Compound	Symmetry	Functional	Remark	Result
CoScLiF6	P4_2nm	DFT (r2SCAN)	another spin order may be lower	magnetic moment 3.00 μB/formula unit
CuPtO2	Pmmm	DFT (r2SCAN)	-	total spin moment per formula unit 0.00 μB
HfDyN2I	P3m1	DFT (r2SCAN)	4f moments left out	magnetic moment 0.00 μB per formula unit
Ni2FeRe	Pmma	DFT (r2SCAN)	-	net magnetic moment 0.00 μB/formula unit
V2ZrSSe5	P3m1	DFT-LDA	another spin order may be lower	total spin moment 1.39 μB/formula unit
In3Cu4Mn	P3m1	DFT (r2SCAN)	another spin order may be lower	total magnetic moment per formula unit 4.19 μB
Pt15Mn	Pm-3m	DFT (PBEsol)	another spin order may be lower	magnetic moment 3.49 μB/formula unit
Sc4C2S	Cmcm	DFT (r2SCAN)	-	magnetic moment per formula unit 0.00 μB